First-principles data

| Compound | Symmetry | Case | Method | Remark | Result |
|---|---|---|---|---|---|
| SnZnS₂ | - | nanosheet, double layer, interlayer rotation 180°, S–S eclipsed across the interface | r²SCAN | - | electronic density of states near the Fermi level (within about 0.2 eV) 0.204 states/eV per atom |
| AcRhPuO₆ | P312 | - | HSE | - | computed direct band gap 1.92 eV |
| Pd₈ZnIn₂ | C2/m | (110) face, 11.7-Å-thick slab | HSE | - | E_vac − EF 4.41 eV |
| Rb₂LiVBr₆ | C2/m | - | r2SCAN+U+rVV10 | - | minimum V–Br interatomic distance 2.55 Å; minimum Li–Br interatomic distance 2.66 Å; minimum Rb–Br interatomic distance 3.58 Å |
| C₈H₁₂CdN₁₀O₂ | Cc | - | r2SCAN+rVV10 | - | conduction-band effective mass 9.40 m0 |
| Ag₂InGaSe₄ | I4̄ | conduction-band electrons | HSE06 + SOC | - | absolute Seebeck coefficient S(T = 300 K) at doping level N = 1e+18 cm⁻³ -218 μV K⁻¹; absolute Seebeck coefficient S(T = 300 K) at doping level N = 1e+19 cm⁻³ -75 μV K⁻¹; absolute Seebeck coefficient S(T = 300 K) at doping level N = 1e+20 cm⁻³ -21 μV K⁻¹ |
| RbVSbI₆ | P312 | - | r2SCAN+U+rVV10 | - | electron DOS mass mde 2.5 m0; effective density of states in the conduction band at 300 K 1e+20 cm^-3; spacing of the two lowest conduction bands in the spin channel of the CBM 0.01 eV; mh 7.0 m0; hole density-of-states effective mass 4.8 m0; effective density of states in the valence band at 300 K 2.6e+20 cm^-3 |
| Ba₂ZnSb₂(011) on rhombohedral InSe(0001), coincidence cell 2 | - | - | r2SCAN+rVV10 | - | work of separation W_sep 0.318 J/m^2; smallest cross-interface atomic separation 3.28 Å; interface dipole -0.691 eV |
| Mg2TiSiN4 | Pmn21 | at 300 K | r²SCAN | - | κ_lat 50 W/(m·K); isotopically pure κph 53 W/(m·K); lattice contribution to the thermal conductivity with 100 nm grains 22 W/(m·K); thermal diffusivity due to phonons 21 mm²/s; constant-volume volumetric heat capacity ρc_v 2.37 MJ/(m³ K); heat-capacity-weighted anharmonic linewidth (% of frequency) 0.46 |
| SeO₂ | P2₁2₁2₁ | positive charge carriers (holes) | HSE06 + SOC | The holes are so heavy that they may hop rather than move in bands, which the calculation assumes | absolute Seebeck coefficient S(T = 900 K) at doping level N = 1e+18 cm⁻³ 875 μV K⁻¹; absolute Seebeck coefficient S(T = 900 K) at doping level N = 1e+19 cm⁻³ 677 μV K⁻¹; absolute Seebeck coefficient S(T = 900 K) at doping level N = 1e+20 cm⁻³ 478 μV K⁻¹; absolute Seebeck coefficient S(T = 900 K) at doping level N = 1e+21 cm⁻³ 278 μV K⁻¹ |
| Ni₂FeSbO₆ | R3 | - | r2SCAN+U | - | bulk elastic modulus 195 GPa |
| Ti₃AuC₂ MAX phase | - | - | r²SCAN | metallic, and in good metals electrons carry most of the heat | Pugh ratio (K/G) 2.03; P-wave velocity VP 6.27 km s⁻¹; shear wave velocity 3.42 km s⁻¹; mean sound velocity vm 3.81 km s⁻¹; Debye temperature θD 487 K; κL,min 1.3 W/(m·K) |
| Sr2B5O9(OH)·H2O | P1 | - | r²SCAN | - | 1s-projected electron count per H site in the occupied bands 0.3; occupied H 1s band center relative to the valence band maximum -5.95 eV; 2p-projected electron count per B site in the occupied bands 1.1; occupied B 2p band center relative to the valence band maximum -5.09 eV; 2p-projected electron count per O site in the occupied bands 5.0; occupied O 2p band center relative to the valence band maximum -2.80 eV |
| Ba₄N₂HBr | R3̄m | - | HSE | - | formation energy -0.91 eV atom⁻¹ |
| Sr2Pb2CuFeO6 | Pmc21 | - | r2SCAN+U | - | formation energy -1.94 eV atom⁻¹ |
| P-3m1 La2O2S(0001) on C2/m AlNbO4(001) | - | - | r2SCAN+rVV10 with HSE06 band edges | - | valence band offset ΔEv (positive if lower in AlNbO₄) 1.63 eV; conduction band offset ΔEc (positive if lower in AlNbO₄) 0.596 eV |